First-principles data

formula	symmetry	theory	result
CaAgBi	#186	PBEsol	conventional cell volume 153.9 Å³; number of atoms in the cell 6
Sn<sub>3</sub>CGe<sub>2</sub>	#156	PET-MAD-S 1.6 (machine-learned potential)	conventional cell volume (6 atoms) 146.1 Å³